trigonal CaI2(0001)/rhombohedral CsICl2(12-32); r2SCAN+rVV10; interfacial work of separation 0.132 J m-2; shortest distance across the interface 3.03 Å; dipole-induced potential shift at the interface 0.234 eV
half-Heusler SnCoV (F-43m); r²SCAN; electron polaron coupling constant α 0.191; polaron binding energy for electrons 7.7 meV; electron-polaron mass m_pol 0.52 mₑ; hole–LO-phonon Fröhlich coupling αh 0.318; hole-polaron binding energy Eb 13 meV; effective mass of the hole polaron 1.7 mₑ
NiTeO3 (P6322); r2SCAN+U; calculated minimum direct energy gap 3.03 eV; bandgap calculated with spin–orbit coupling (SOC) 3.01 eV
NbSrNO2 (Ima2), at 10 GPa; HSE06; mean atomic volume 13 Å3/atom